Simulation summary

With rev-vdW-DF2, we obtain for MoSSe (space group P-6m2, no. 187) (uniaxially strained by +1% along [11-20]) a mean transverse strain of -0.191 %. Calculations on AlInP2 (space group R3m, no. 160) (uniaxially strained by -1.2% along [11-20]) with r²SCAN yield a mean transverse strain of 0.310 %. Calculations on wurtzite SZn (uniaxially strained by -2% along [0001]) with GGA-PBEsol yield a mean transverse strain of 0.521 %. With GGA-PBEsol, we obtain for O8Ti3Zr (space group P-4m2, no. 115) (uniaxially strained by -0.75% along [110]) a mean transverse strain of 0.317 %. Calculations on InN (uniaxially strained by -1% along [0001]) with GGA-PBEsol yield a mean transverse strain of 0.286 %. Calculations on PtS2 (space group P-3m1) (-1.6% uniaxial strain along [1-100]) with PBE+D3(BJ) yield a mean transverse strain of 0.739 %.